{"compound": "BiPd14Y", "space_group": "P4/mmm", "method": "r2SCAN", "field gradient Vzz (Y) [×10²¹ V/m²]": -1.95, "field gradient's asymmetry (Y)": 0.00, "field gradient Vzz (Bi) [×10²¹ V/m²]": -5.10, "field gradient's asymmetry (Bi)": 0.00, "quadrupole coupling size (Bi) [MHz]": 52.1, "highest NQR line (Bi) [MHz]": 8.68}
{"compound": "C12H16FeN2O8", "space_group": "C2/m", "method": "r2SCAN+rVV10", "field gradient Vzz (N) [×10²¹ V/m²]": -7.16, "field gradient's asymmetry (N)": 0.16, "quadrupole coupling size (N) [MHz]": 3.54, "highest NQR line (N) [MHz]": 2.80, "field gradient Vzz (Fe) [×10²¹ V/m²]": 18.8, "field gradient's asymmetry (Fe)": 0.37}
{"compound": "HfCrNaO4", "space_group": "Imma", "method": "r2SCAN+U", "field gradient Vzz (Na) [×10²¹ V/m²]": -0.33, "field gradient's asymmetry (Na)": 0.30, "quadrupole coupling size (Na) [MHz]": 0.823, "highest NQR line (Na) [MHz]": 0.418, "field gradient Vzz (Cr) [×10²¹ V/m²]": -1.66, "field gradient's asymmetry (Cr)": 0.54}
{"compound": "Na3SbS3", "space_group": "P213", "method": "r2SCAN", "field gradient Vzz (Sb) [×10²¹ V/m²]": -24.6, "field gradient's asymmetry (Sb)": 0.00, "quadrupole coupling size (Sb) [MHz]": 323, "highest NQR line (Sb) [MHz]": 97.0, "field gradient Vzz (S) [×10²¹ V/m²]": 12.9, "field gradient's asymmetry (S)": 0.10}
{"compound": "Mn6ZrGe6", "space_group": "P6/mmm", "method": "r2SCAN", "field gradient Vzz (Zr) [×10²¹ V/m²]": -1.38, "field gradient's asymmetry (Zr)": 0.00, "quadrupole coupling size (Zr) [MHz]": 5.86, "highest NQR line (Zr) [MHz]": 1.76, "field gradient Vzz (Mn) [×10²¹ V/m²]": -4.78, "field gradient's asymmetry (Mn)": 0.38}
{"compound": "Y3Mg3Cu2Ga", "space_group": "P-62m", "method": "r2SCAN", "field gradient Vzz (Y) [×10²¹ V/m²]": 3.12, "field gradient's asymmetry (Y)": 0.16, "field gradient Vzz (Mg) [×10²¹ V/m²]": 0.62, "field gradient's asymmetry (Mg)": 0.06, "quadrupole coupling size (Mg) [MHz]": 2.96, "highest NQR line (Mg) [MHz]": 0.888}
{"compound": "Sn2Pt4YLa", "space_group": "P-6m2", "method": "r2SCAN", "field gradient Vzz (Sn) [×10²¹ V/m²]": 15.7, "field gradient's asymmetry (Sn)": 0.00}
{"compound": "CaYRhGe2", "space_group": "C2/m", "method": "r2SCAN", "field gradient Vzz (Rh) [×10²¹ V/m²]": -5.37, "field gradient's asymmetry (Rh)": 0.99}
{"compound": "Ag5Sc4Ca", "space_group": "P4/mmm", "method": "r2SCAN", "field gradient Vzz (Ca) [×10²¹ V/m²]": -2.07, "field gradient's asymmetry (Ca)": 0.00, "quadrupole coupling size (Ca) [MHz]": 2.04, "highest NQR line (Ca) [MHz]": 0.437}
{"compound": "Cr4GaC2As", "space_group": "P-6m2", "method": "r2SCAN", "field gradient Vzz (Ga) [×10²¹ V/m²]": -15.9, "field gradient's asymmetry (Ga)": 0.00, "quadrupole coupling size (Ga) [MHz]": 65.6, "highest NQR line (Ga) [MHz]": 32.8, "field gradient Vzz (C) [×10²¹ V/m²]": 0.28, "field gradient's asymmetry (C)": 0.00}
{"compound": "Zn2La3Sb3O14", "space_group": "R-3m", "method": "r2SCAN", "field gradient Vzz (La) [×10²¹ V/m²]": 7.17, "field gradient's asymmetry (La)": 0.44, "quadrupole coupling size (La) [MHz]": 35.7, "highest NQR line (La) [MHz]": 7.50, "field gradient Vzz (Sb) [×10²¹ V/m²]": -15.4, "field gradient's asymmetry (Sb)": 0.06}
{"compound": "CsN3S2O4", "space_group": "P21/c", "method": "r2SCAN", "field gradient Vzz (Cs) [×10²¹ V/m²]": -3.21, "field gradient's asymmetry (Cs)": 0.80, "quadrupole coupling size (Cs) [MHz]": 0.266, "highest NQR line (Cs) [MHz]": 0.053}
{"compound": "Ti6Si2S", "space_group": "P-62m", "method": "r2SCAN", "field gradient Vzz (Si) [×10²¹ V/m²]": 2.76, "field gradient's asymmetry (Si)": 0.00, "field gradient Vzz (S) [×10²¹ V/m²]": -2.18, "field gradient's asymmetry (S)": 0.00, "quadrupole coupling size (S) [MHz]": 3.65, "highest NQR line (S) [MHz]": 1.83}
{"compound": "CsNbO8P2", "space_group": "P21/c", "method": "r2SCAN", "field gradient Vzz (Cs) [×10²¹ V/m²]": 5.44, "field gradient's asymmetry (Cs)": 0.18, "quadrupole coupling size (Cs) [MHz]": 0.452, "highest NQR line (Cs) [MHz]": 0.096, "field gradient Vzz (Nb) [×10²¹ V/m²]": -6.84, "field gradient's asymmetry (Nb)": 0.08}
{"compound": "AlAgCu", "space_group": "I4mm", "method": "r2SCAN", "field gradient Vzz (Al) [×10²¹ V/m²]": -0.18, "field gradient's asymmetry (Al)": 0.00, "quadrupole coupling size (Al) [MHz]": 0.624, "highest NQR line (Al) [MHz]": 0.187}
{"compound": "Zr5Sb3As", "space_group": "P63/mcm", "method": "r2SCAN", "field gradient Vzz (Sb) [×10²¹ V/m²]": 10.3, "field gradient's asymmetry (Sb)": 0.13, "quadrupole coupling size (Sb) [MHz]": 135, "highest NQR line (Sb) [MHz]": 40.4, "field gradient Vzz (As) [×10²¹ V/m²]": 10.2, "field gradient's asymmetry (As)": 0.00}